Formula	Space group	Theory	Unscreened intraband plasma energy [eV]	Lowest principal unscreened plasma frequency [eV]	Lowest-energy plasmon [eV]	LSPR quality factor −ε′/ε″ (λ = 633 nm)	αs (opaque sample) [%]	Light transmittance τv of a 10 nm layer [%]
Ir2CuZn8	Immm	r2SCAN	5.31	4.38	14.83	0.44	35	25